DFT results

Crystal, Space group, System, Method, Calculated energy gap [eV]
SnTaZr2Se8, Pm, "sheet, 1 layer", HSE06+D3(BJ), 0.00
Bi2MgSe4, R-3m, -, HSE06, 1.20